First-principles data

Within r2SCAN meta-GGA, Y<sub>2</sub>Si<sub>2</sub>O<sub>7</sub> (P4<sub>1</sub>2<sub>1</sub>2) is found to have a unit cell volume of 535.5 Å³ and a number of formula units Z of 4.

Within DFT (PBEsol), YCd (Pm-3m) is found to have a unit cell volume (2 atoms) of 50.19 Å³.

Within MACE-MPA-0 (machine-learned potential), MoTi<sub>3</sub>N<sub>2</sub> (Imm2) is found to have a cell volume V of 150.5 Å³, a number of atoms in the cell of 12 and a volume per atom of 12.54 Å³.

Within r²SCAN+rVV10, SbAs3Te6 (Cm) is found to have a volume of the unit cell (20 atoms) of 608.8 Å³ and a volume per atom of 30.44 Å³.

Within r²SCAN+rVV10, Hg<sub>3</sub>Cl<sub>2</sub> (C2/m) is found to have a unit cell volume of 263.9 Å³, a number of atoms in the cell of 10 and a volume per atom of 26.39 Å³.

Within DFT (PBEsol), SnTiO<sub>4</sub> (I4<sub>1</sub>md) is found to have a unit cell volume of 270.7 Å³, a number of atoms in the cell of 24 and a volume per atom of 11.28 Å³.

Within DFT (PBE), Zn<sub>2</sub>SeS (P-4m2) is found to have a cell volume of 87.35 Å³, a number of formula units Z of 1 and a volume per atom of 21.84 Å³.

Zr3Tc2Zn (P4/mmm) was studied in r2SCAN meta-GGA, where its unit cell volume (Z = 1) equals 108.1 Å³ and its volume per atom equals 18.02 Å³.